Computed values

formula  space group  case  method  resistivity ρ at 300 K [uOhm cm]
In2Sr  P6_3/mmc, hexagonal  -  r2SCAN  43.0
CuCaSi3  I4mm, tetragonal  cell parameters taken from CaPtSi3  PBEsol  15.4